According to r2SCAN+rVV10, Y$_{8}$BTe$_{4}$S$_{3}$ (space group R$\bar{3}$m, no. 166) has a DOS at E$_{F}$ with SOC of 0.29 per eV per atom.

According to r2SCAN, K$_{3}$ZnH$_{5}$ (space group I4/mcm, no. 140) has an electron band mass of 0.80 mₑ.

At the r2SCAN level, Sr$_{2}$PtSn$_{6}$ (space group P$\bar{3}$m1, no. 164) shows an ε$_{1}$ at 633 nm of -4.6 and an ε$_{2}$ at 633 nm of 21.

At the r2SCAN level, Y$_{10}$Ga$_{3}$Si$_{3}$ (space group P$\bar{6}$2m, no. 189) shows a saturation magnetization of 0.008 T and a spin polarization at the Fermi level of 11 %.

According to PET-MAD-S 1.6 (machine-learned potential), CsNiH (space group Cmcm) has a softest optical mode frequency at q = 0 (negative if unstable) of 36.47 cm-1.

According to r2SCAN, TiFe$_{3}$Rh$_{4}$ (space group P4/mmm, no. 123) has a titanium site moment of -0.12 μ_B and a rhodium site moment of 0.85 μ_B.

At the r2SCAN+rVV10 level, BaSrRu2Si2 (space group P4mm) shows an ε$_{1}$ at 633 nm of 4.7 and an ε$_{2}$ at 633 nm of 8.3.

According to r2SCAN+rVV10 shifted to the HSE06 gap, H₆Li₂N₃Rb (space group Cmcm) has an absorption threshold for vertical transitions at α = 1 μm⁻¹ of 3.54 eV, a theoretical absorption edge offset above E$_{g}$ of 0.02 eV, an absorption threshold for vertical transitions at α = 10 μm⁻¹ of 5.92 eV, an α at 589 nm (direct transitions only) of 0.00 per μm and a maximum theoretical PV efficiency for a 0.5-micrometer-thick absorber (direct absorption only) of 1.1 %.